First-principles data

formula & symmetry & theory & mobility of electrons at 300 K by AMSET [cm²/(V s)] & peak power factor with electrons at 300 K by AMSET [μW/(cm K²)] & Seebeck coefficient with 10¹⁹ electrons per cm³ at 300 K by AMSET [μV/K] & peak figure of merit with electrons at 300 K for an assumed lattice & mobility of electrons at 300 K by AMSET along the second-best axis [cm²/(V s)] & rate at which polar phonons scatter electrons in the pure crystal at 300 K [per ps] \\
\hline
Cu$_2$CdGeSe$_3$S & Cm & AMSET without the carriers' screening of phonons (r²SCAN's bands fitted to HSE06's, with spin-orbit coupling) & 951 & 6.2 & -86 & 0.16 & 892 & 13.6 \\